DFT results

| Compound | Space group | Functional | Remark | Result |
|---|---|---|---|---|
| NiPd2Cu3 | P4/mmm | r²SCAN | - | total magnetic moment 0.00 μB/formula unit |
| Ba4MgSi2N6 | Fddd | r²SCAN | - | net magnetic moment 0.00 μB per formula unit |
| Ag2MnGeS4 | I-4 | LDA | - | magnetic moment per formula unit 0.00 μB |
| VSn4S4Se6 | P3m1 | MGGAC | another spin order may be lower | net moment 1.00 μB/formula unit |
| SrGa2Te4 | Cccm | HSEsol | - | magnetic moment per formula unit 0.00 μB |
| Ti2Cr2CuTe8 | Imm2 | vdW-DF-C09 | another spin order may be lower | net magnetic moment 5.78 μB per formula unit |
| Li2InNiF8 | Cmmm | TASK | another spin order may be lower | magnetic moment per formula unit 3.0 μB |
| GdGaAl3 | I4mm | HSE | other calculations of this phase find no net moment | total spin moment 7.20 μB per formula unit |
| HfNi6Sb | Fm-3m | r²SCAN | - | total magnetic moment per formula unit 0.00 μB |
| LiHg2TaF8 | P-1 | HSE | - | magnetic moment per formula unit 0.00 μB |
| CaLaAl2O5F | Cmc21 | r²SCAN | - | total magnetic moment per formula unit 0.00 μB |
| half-Heusler TiPdSn | F-43m | r²SCAN+rVV10 | - | total magnetic moment 0.00 μB per formula unit |
| AsSeI | P212121 | r²SCAN+rVV10 | - | net magnetic moment 0.00 μB/formula unit |
| YAg2Cd | Fm-3m | r²SCAN | - | total spin moment 0.00 μB/formula unit |
| LiSrC2N | Pm | GGA-PBEsol | - | total magnetic moment per formula unit 0.00 μB |
| CuZn2GaTe4 | Pmn21 | r²SCAN | - | magnetic moment per formula unit 0.00 μB |